Computed values

[PBEsol] K2Cd2OSe2 (C2/m), -3% biaxial strain in the (010) plane: lowest optical phonon at the zone centre (negative if imaginary) = 64.38 cm⁻¹
[MACE-MPA-0 (machine-learned potential)] Ti-W compound Ti2W7 (P-3m1, trigonal): lowest optical phonon at the zone centre (negative if imaginary) = 103.7 cm⁻¹
[AM05] lanthanum tin oxide La3SnO (Pm-3m, cubic): lowest optical phonon at the zone centre (negative if imaginary) = 97.94 cm⁻¹
[PBEsol] Hf-Rh-Au compound Hf2RhAu3 (P4mm, tetragonal), uniaxial strain ε = +0.5% along [110]: lowest optical phonon at the zone centre (negative if imaginary) = 69.27 cm⁻¹
[PBEsol] C4H14I2CoN2O6 (P21/c, monoclinic): lowest optical phonon at the zone centre (negative if imaginary) = 31.91 cm⁻¹
[PET-OMAD-S (machine-learned potential)] LuScIn4S8 (C2/m), -2% biaxial strain in the (010) plane: lowest optical phonon at the zone centre (negative if imaginary) = 38.80 cm⁻¹
[EAM (force field)] Ni-Pd compound NiPd3 (Cmmm, orthorhombic): lowest optical phonon at the zone centre (negative if imaginary) = 73.58 cm⁻¹
[PBEsol] SrLaGa2 (Amm2): lowest optical phonon at the zone centre (negative if imaginary) = 80.68 cm⁻¹, electron-phonon coupling constant λ = 0.730, electrons' mean free path at 300 K = 1.805 nm
[MACE-MPA-0 (machine-learned potential)] AgCuSeO4 (I-4, tetragonal) (remark: doubtful: it relaxed to a cell whose proportions differ from the given one's by over 8%): lowest optical phonon at the zone centre (negative if imaginary) = -42.17 cm⁻¹
[PET-OMat-S (machine-learned potential)] CuAgCdSiS2Te2 (C2, monoclinic): lowest optical phonon at the zone centre (negative if imaginary) = 29.95 cm⁻¹
[r2SCAN] YCo2P2 (I4/mmm), -2.4% biaxial strain in the (100) plane: lowest optical phonon at the zone centre (negative if imaginary) = 173.3 cm⁻¹
[PET-OMAD-S (machine-learned potential)] Al3PBiSb (P3m1): lowest optical phonon at the zone centre (negative if imaginary) = 28.75 cm⁻¹
[HSE06] Sr-Mg-Bi compound SrMg2Bi2 (I4/mmm, tetragonal), biaxially strained by -2% in the (001) plane: lowest optical phonon at the zone centre (negative if imaginary) = 59.22 cm⁻¹
[MACE-MPA-0 (machine-learned potential)] Nb-Ni-Sn compound NbNiSn (F-43m, cubic), at 3 GPa: lowest optical phonon at the zone centre (negative if imaginary) = 203.3 cm⁻¹
[PBEsol+D3] HgGeF6 (R-3, rhombohedral): lowest optical phonon at the zone centre (negative if imaginary) = 92.20 cm⁻¹
[CHGNet 0.3.0 (machine-learned potential)] zirconium selenide Zr2Se (P63/mmc, hexagonal): lowest optical phonon at the zone centre (negative if imaginary) = 28.24 cm⁻¹
[PBEsol] ordered Ti0.5Zr0.5Cu (P4mm, tetragonal): lowest optical phonon at the zone centre (negative if imaginary) = 154.5 cm⁻¹
[HSE06] wolframite InTaO4 (P2/c), -0.5% biaxial strain in the (001) plane: lowest optical phonon at the zone centre (negative if imaginary) = 110.2 cm⁻¹
[SevenNet-l3i5 (machine-learned potential)] Fe-Pt-Pd compound Fe2PtPd (P4/mmm, tetragonal): lowest optical phonon at the zone centre (negative if imaginary) = -73.54 cm⁻¹
[GFN1-xTB (tight binding)] Ag-Ir compound AgIr7 (P4/mmm, tetragonal): lowest optical phonon at the zone centre (negative if imaginary) = 32.73 cm⁻¹
[r2SCAN] yttrium indium nitride Y3InN (Pm-3m, cubic), biaxially strained by +1.5% in the (001) plane: lowest optical phonon at the zone centre (negative if imaginary) = 107.1 cm⁻¹, resistivity from phonons at 300 K (in the basal plane) = 26.59 μΩ cm, resistivity from phonons at 300 K (along c) = 27.35 μΩ cm, electron-phonon coupling constant λ = 0.219, electrons' mean free path at 300 K = 9.185 nm
[r2SCAN+D4] ZnH2CdO2Cl2 (P3m1, trigonal): lowest optical phonon at the zone centre (negative if imaginary) = 35.23 cm⁻¹, mean electronic relative permittivity = 3.391, long-wavelength refractive index (mean over directions) = 1.842, birefringence (extraordinary less ordinary index) = -0.077
[r2SCAN] Sn3Si2GeN8 (Cm, monoclinic): lowest optical phonon at the zone centre (negative if imaginary) = 104.2 cm⁻¹, mean electronic relative permittivity = 6.340, long-wavelength refractive index (mean over directions) = 2.518
[r2SCAN] ordered YSb0.2P0.8 (Immm, orthorhombic): lowest optical phonon at the zone centre (negative if imaginary) = 77.40 cm⁻¹